Calculated properties

At the r2SCANh level, Ag₄Ga₃O₃₂RuS₈ in C2/m shows a unit cell volume (Z = 2) of 1189 Å³ and a volume per atom of 12.39 Å³.

According to r²SCAN, Ga₅NiY₃ in P6̄2m has a unit cell volume (9 atoms) of 172.0 Å³.

At the r²SCAN level, AlLu₂Ni in Fm3̄m shows a unit cell volume of 317.8 Å³ and a number of atoms in the cell of 16.

At the PBEsol level, ordered Si₀.₇₅Ge₀.₂₅C in Amm2 shows a unit cell volume (16 atoms) of 179.3 Å³.

At the r2SCAN+rVV10 level, tin dichloride in P2₁/c shows a unit cell volume of 359.3 Å³ and a number of formula units Z of 4.

At the r²SCAN level, indium sesquitelluride in R3̄c shows a unit cell volume (hexagonal axes) of 984.6 Å³ and a number of atoms in the cell of 30.

At the r²SCAN level, Ni2Sn in P63/mmc shows a unit cell volume of 81.60 Å³ and a number of formula units Z of 2.

According to LDA, V2RhC in P63/mmc has a unit cell volume (Z = 2) of 87.53 Å³ and a volume per atom of 10.94 Å³.

According to PBEsol, BInNP in R3m has a unit cell volume (hexagonal axes) of 164.9 Å³ and a number of atoms in the cell of 12.

According to r2SCAN+rVV10, ZnIr2S5 in C2/m has a unit cell volume (Z = 4) of 551.7 Å³.

According to r²SCAN, As₂STi₅ in Pbam has a unit cell volume of 250.1 Å³ and a number of formula units Z of 2.

According to PBEsol, BiIn₂Ni₆Sb in P6̄m2 has a unit cell volume (10 atoms) of 155.9 Å³.